DFT results

- O2Ti (P3221, trigonal): GFN1-xTB (tight binding) volume of the conventional unit cell 153.2 Å³, number of formula units Z 3, volume per atom 17.02 Å³
- AlB2-type B2Nb: r²SCAN volume of the conventional unit cell 27.68 Å³, number of atoms in the cell 3
- stannite Cu2ZnSiTe4 (I-42m): r²SCAN+rVV10 cell volume V 418.7 Å³, number of formula units Z 2
- C18H15IO2S (P21, monoclinic): r²SCAN+rVV10 volume of the unit cell (74 atoms) 774.8 Å³, volume per atom 10.47 Å³
- S (C2221, orthorhombic): r²SCAN+D3(BJ) unit cell volume (8 atoms) 199.7 Å³
- GeHfN8Sn4 (Pm, monoclinic): PET-OMat-S (machine-learned potential) unit cell volume 227.7 Å³, number of formula units Z 1
- ordered Ba0.5Sr0.5Ag2 (Immm, orthorhombic): HISS unit cell volume 353.1 Å³, number of atoms in the cell 12, volume per atom 29.42 Å³
- Mn2PtPdNi2 (P4/mmm): PBEsol cell volume (Z = 1) 77.57 Å³
- GaIn2P2Sb (I-4m2, tetragonal): PET-OMat-S (machine-learned potential) conventional cell volume 329.8 Å³, number of formula units Z 2
- CsCu3K2P2 (R-3m, rhombohedral): r²SCAN+rVV10 unit cell volume (hexagonal axes) 574.1 Å³, number of atoms in the cell 24
- ordered Sn0.5Ge0.25Si0.25 (R3m, rhombohedral): r²SCAN volume of the conventional unit cell (hexagonal axes) 673.7 Å³, number of atoms in the cell 24
- LaPbTe (P4/nmm, tetragonal): PBE volume of the conventional unit cell (Z = 2) 197.1 Å³
- Pr2NiO4 (Cmce): r²SCAN+U unit cell volume (28 atoms) 373.8 Å³, volume per atom 13.35 Å³
- Se2SnTaTe2 (Cm, monoclinic): PBE+D3(BJ) unit cell volume 615.5 Å³, number of atoms in the cell 24, volume per atom 25.65 Å³
- CoHf2P (Pmmn, orthorhombic): r²SCAN unit cell volume 126.9 Å³, number of atoms in the cell 8, volume per atom 15.86 Å³
- WMoO4 (Cmmm): PBEsol cell volume V 131.0 Å³, number of formula units Z 2
- S4Se4Sn3Ti (P2/m, monoclinic): r²SCAN+D3(BJ) unit cell volume (Z = 1) 285.7 Å³
- B2O6SnZn (R-3, rhombohedral): r²SCAN unit cell volume (hexagonal axes, Z = 3) 288.9 Å³, volume per atom 9.630 Å³
- SiS2 (P3221): PBEsol cell volume (Z = 3) 188.9 Å³, volume per atom 20.99 Å³
- KRhS2 (R-3m): r²SCAN+rVV10 unit cell volume (hexagonal axes, 12 atoms) 235.8 Å³
- CaCu2Ga2Sc (P-3m1, trigonal): HSE06 unit cell volume 113.6 Å³, number of atoms in the cell 6, volume per atom 18.93 Å³
- Pt2ZnGe2 (P-3m1): PET-MAD-S 1.6 (machine-learned potential) (remark: doubtful: it relaxed to a cell whose proportions differ from the given one's by over 8%) unit-cell volume (5 atoms) 84.70 Å³
- Pd4SbTe (Cmc21, orthorhombic): r²SCAN cell volume (24 atoms) 472.8 Å³
- ScGaTe2Se (P-3): r²SCAN+rVV10 cell volume 858.3 Å³, number of formula units Z 6, volume per atom 28.61 Å³
- C2TiV2 (R-3m, rhombohedral): LDA conventional cell volume (hexagonal axes, 15 atoms) 151.6 Å³
- Zn2(PO4)F (C2/c): r²SCAN unit cell volume 701.4 Å³, number of atoms in the cell 64
- F5Fe2 (P2/m, monoclinic): r²SCAN volume of the unit cell (7 atoms) 79.87 Å³
- BaGa2GeS6 (P1): HSE06 unit-cell volume 239.0 Å³, number of atoms in the cell 10
- RbLaZr2O6 (Amm2): MACE-MPA-0 (machine-learned potential) cell volume 298.4 Å³, number of atoms in the cell 20, volume per atom 14.92 Å³
- YAP (AlO3Y): HSE06 unit cell volume (20 atoms) 202.6 Å³
- Ga4SnTe4Se (R3m): r²SCAN+rVV10 unit cell volume (hexagonal axes, Z = 3) 914.4 Å³, volume per atom 30.48 Å³
- K2Mg2BiSb2 (P4/nmm): r²SCAN unit-cell volume 470.7 Å³, number of formula units Z 2